DFT results

At the r2SCAN+rVV10 level, NbTiS4 [P2/m] shows an out-of-plane distance between a layer's outermost nuclei of 2.98 angstrom, a layer strain upon isolation from the bulk of 0.0 %, an interlayer distance in the bulk crystal of 6.00 angstrom and a shortest distance between atoms in adjacent layers of 3.60 angstrom.

According to r2SCAN+rVV10, Bi3Mg7N2 [Cmmm] has an out-of-plane distance between a layer's outermost nuclei of 9.61 angstrom, a layer strain upon isolation from the bulk of -1.1 %, an interlayer distance in the bulk crystal of 12.46 angstrom and a shortest distance between atoms in adjacent layers of 3.79 angstrom.